crystal & space group & theory & remark & result \\
\hline
TlAlSi2Te6 & P312 & HSEsol & - & net magnetic moment 0.00 μB/formula unit \\
TiNiAl2 & Fm-3m & r²SCAN & another spin order may be lower & magnetic moment 1.96 μB/formula unit \\
β-MoGe2 & I4/mmm & r²SCAN & - & total magnetization per formula unit 0.00 μB \\
TiAlO3 & Pnma & WC & other calculations of this phase find no net moment & magnetic moment per formula unit 1.0 μB \\
CuGa3P2Te2 & P-4m2 & r²SCAN & - & magnetic moment 0.00 μB per formula unit \\
Cu4SnO4 & P42/nmc & r2SCAN+rVV10 & - & total spin moment 0.00 μB per formula unit \\
K2MnPdCl6 & I4/m & r2SCAN+U & - & net magnetic moment 0.00 μB/formula unit \\
LiCrBr4 & P2/m & r2SCAN+U+rVV10 & - & magnetic moment 0.00 μB per formula unit \\
L12 HfPt3 & - & r²SCAN & - & magnetic moment 0.00 μB/formula unit \\
CuHg & Pnma & r²SCAN & - & net magnetic moment 0.00 μB per formula unit \\
Ta5Nb3O12 & P1 & HSE & - & total spin moment 0.00 μB per formula unit \\
brunogeierite (Fe2GeO4) & - & GGA-PBEsol & other calculations of this phase find no net moment & magnetic moment per formula unit 8.00 μB \\